First-principles data

1. Ca1 Mg1 O7 P2 (C2, no. 5): r2SCAN electronic dielectric constant 2.68, frequency of the lowest Γ-point optical mode 113 cm-1, highest phonon frequency at Γ with the non-analytical term correction 1240 cm-1
2. Cs1 Cu2 I3 (Cmcm, no. 63): r2SCAN electronic dielectric constant 4.20